Crystal  Space group  Case  Functional  Remark  Result
Sn3GeO8  Immm  -  GW (G0W0 from r2SCAN)  -  calculated E_g^dir 3.37 eV; quasiparticle weight at the valence band maximum 0.77; quasi-particle pole strength at the conduction band bottom 0.84; calculated E_g (with SOC) 3.37 eV; calculated SOC-corrected minimum direct gap 3.37 eV
Sr4Nb5O15  C2/m  -  PBEsol+DMFT at 600 K  -  minimum of the magnetic-ion character at the VBM and at the CBM (DMFT, 0 if gapless or if the gap is set by a wide band) 0.00 %
BaGe2PN5  Pna21  -  a photodiode's simulation (drift-diffusion, with HSE06's gap and AMSET on r2SCAN's bands)  -  photodiode 3 dB bandwidth 3.65 GHz; bandwidth-efficiency product (BEP) 3.65 GHz; saturation photocurrent per unit area 264.5 A/cm²; photodiode quantum efficiency (QE) at 248 nm 100 %
SrVO3  I4/mcm  -  r2SCAN+U  -  incompressibility 176 GPa
Ca5La  P4/mmm  -  r²SCAN  -  μ_0M 0.076 T; degree of spin polarisation at the Fermi energy -14 %
Lu3BC3  Cmcm  -  r2SCAN + SOC  The undoped crystal's own electrons and holes change the coefficient by 10 μV/K or more up to 10²¹ per cm³ at 300 K, up to 10²¹ at 600 K and up to 10²¹ at 900 K, and the second set's often at heavier doping and lower temperature too. Those values, of which some even have their sign reversed, hang on the overlap, and on giving electrons and holes the same relaxation time. r2SCAN can close a real gap  intrinsic Seebeck coefficient along the a axis at room temperature 10 uV/K; intrinsic Seebeck coefficient along the a axis at 600 K 22 uV/K; intrinsic Seebeck coefficient along the a axis at 900 K 33 uV/K; Seebeck coefficient S_b of the undoped material at 600 K 17 uV/K; Seebeck coefficient S_b of the undoped material at 900 K 23 uV/K
Sc2Al3Ge  R-3m  -  HISS  -  incompressibility 99 GPa
MgHg6Se6Te  R3m  -  optB86b-vdW  -  calculated bandgap energy 0.00 eV
LaY2Ag2  Cmcm  -  r²SCAN  -  absorptive part of the interband relative permittivity at 0.5 eV 81; absorptive part of the interband relative permittivity at 0.75 eV 55; absorptive part of the interband relative permittivity at 1 eV 31; absorptive part of the interband relative permittivity at 1.25 eV 21; absorptive part of the interband relative permittivity at 1.5 eV 16; absorptive part of the interband relative permittivity at 2 eV 13
Na4VS4  I-42m  -  r2SCAN+rVV10  -  energy separation to the next valence band of the same spin 1.49 eV
SnPbSb2O4ICl  Cm  2/2 superlattice  MACE-MPA-0 (machine-learned potential)  -  incompressibility 34 GPa
YZr2Sn  Cmcm  -  r²SCAN  -  stiffness coefficient c11 115 GPa; stiffness coefficient c12 44.5 GPa; stiffness coefficient c13 68.4 GPa; stiffness coefficient c22 173 GPa; stiffness coefficient c23 43.0 GPa; stiffness coefficient c33 115 GPa
Ta(110) on YAlO3(100) (orthorhombic perovskite structure)  -  -  r2SCAN+rVV10 with HSE06 band edges  -  Schottky barrier height for electrons 2.89 eV
Ni2Sc2O7  Fd-3m  Sc antisite on the Ni site (Sc_Ni), equilibrated with the crystal's decomposition phases  r2SCAN with HSE06 band edges  further charges may be stable  defect formation energy at mid-gap 2.54 eV
Cu2NiBr8  P-1  -  r2SCAN+U+rVV10 shifted to the HSE06 gap  -  refractive index at 589 nm at 34° to the c axis 2.04; index of refraction at 24° to the b-axis for a wavelength of 589 nm 2.23; n(589 nm) at 23° from the a axis 3.53
Ag4Au3Zn  C2/m  -  r²SCAN  -  Ag 4d electron count per atom (filled states) 9.9; occupied Ag 4d band center relative to the Fermi level -4.86 eV; Au 5d electron count per atom (filled states) 9.8; occupied Au 5d band center relative to the Fermi level -4.45 eV; Zn 3d electron count per atom (filled states) 10; occupied Zn 3d band center relative to the Fermi level -7.74 eV
elemental silicon  -  V_Si-mediated Ga_Si diffusion, diamond-cubic, neutral charge state, unpaired electrons: 1  HSE  this method missed its lab check  migration energy for three-dimensional diffusion 1.55 eV
La5Au2  C2/c  -  r²SCAN  -  crystallographic density D_x 7.82 g/cm³; formation energy ΔE_cp relative to the most competing phases 24 meV atom⁻¹; E_coh 4.30 eV atom⁻¹; total density of states (TDOS) at E_F 1.03 per eV per atom
NaLiBeGeSe4  I-4  uniaxially strained by -0.5% along [001]  HSE  -  cell volume per atom 23.1 Å3/atom
NiPt3  C2/m  -  r²SCAN  -  Ni-site μ_spin magnitude (incl. SOC) 1.11 Bohr magnetons; Pt-site μ_spin magnitude (incl. SOC) 0.23 Bohr magnetons; net spin magnetic moment including spin–orbit interaction 1.70 μB per formula unit
Sr3Ca4Zn  P4/mmm  -  r²SCAN  -  nearest-neighbour Ca–Zn distance 3.25 Å; shortest Ca–Ca distance 3.45 Å; shortest Sr–Sr distance 3.90 Å
Rb4Fe2S5  P-1  -  r2SCAN+rVV10  -  electron DOS mass m_de 18 m₀; effective density of states in the conduction band at room temperature 2e+21 cm^-3; CB1–CB2 separation within the CBM spin channel 0.08 eV; hole effective mass m_p* 9.7 m₀; DOS effective mass m*_DOS (holes) 8.0 m₀; valence-band effective DOS at room temperature 5.6e+20 cm^-3
Ga2ZrI4Br2  C2/m  -  r2SCAN+rVV10  -  calculated bandgap energy 1.76 eV
Sr3Zn2Ge2  C2/m  -  r²SCAN  -  average net Bader charge per Sr atom 1.33 e; average net Bader charge per Zn atom -0.55 e; average net Bader charge per Ge atom -1.44 e
BaSrMgSbAs  Cmc21  -  r2SCAN+rVV10  -  size of the Sr NMR quadrupolar coupling C_Q 33.1 MHz; highest NQR transition frequency for Sr 5.41 MHz; EFG V_zz (Mg) -0.93 ×10²¹ V/m²; Mg quadrupolar asymmetry parameter η_Q 0.76; size of the Mg NMR quadrupolar coupling C_Q 4.49 MHz; highest NQR transition frequency for Mg 1.23 MHz
CuC6N2H4SCl  Ima2  -  r2SCAN+rVV10  -  enthalpy of formation -0.03 eV atom⁻¹
La6OsI10  P-1  -  r2SCAN+rVV10  -  inverse volume compressibility 16.6 GPa
Cr3SeBr7  P3m1  -  r2SCAN + SOC  -  spin magnetization μ₀M 0.37 T
CuPdSbS3  P212121  F on the S site (F_S), Wyckoff position 4a (0.22, 0.13, 0.91)  r2SCAN with HSE06 band edges  further charges may be stable  no-phonon line energy for hole trapping by the defect in charge state -1 0.86 eV; Franck–Condon shift for hole capture at charge -1 0.32 eV; mean phonon energy of the q → q + 1 hole-capture transition with q = -1 9 meV; HR factor S, lower limit (h⁺ capture, charge state -1) 36.5; classical barrier ΔE_b for non-radiative hole capture in the -1 charge state 0.23 eV; photoluminescence peak energy for radiative recombination of a valence-band hole with the defect in charge state -1 0.54 eV
Sc2RuPt  P4/mmm  -  r²SCAN  -  spectral width of the hyperbolic regime 0.00 eV; avg. Im ε_inter for λ from 800 to 2500 nm 41
HfTa5W6  Immm  -  r²SCAN  -  absorptive part of the interband relative permittivity at 3 eV 16; absorptive part of the interband relative permittivity at 5 eV 21
InxAl1−xN (x = 0.1875)–InxGa1−xN (x = 0.0625) heterointerface, strained to ZnO (0001)  -  -  HSE06 + SOC  -  E_c(In0.0625Ga0.9375N) - E_c(In0.1875Al0.8125N) -0.535 eV; calculated energy gap of In0.1875Al0.8125N 3.665 eV; calculated energy gap of In0.0625Ga0.9375N 2.900 eV